DFT results

C₄₂H₁₈F₈O₄ in P1̄, no. 2 by HSE -> calculated minimum direct energy gap 1.66 eV, calculated band gap with SOC 1.64 eV
HfTe in Pnma, no. 62 by r²SCAN -> R(450 nm) 41 %, R(550 nm) 43 %, R(633 nm) 43 %, R(650 nm) 44 %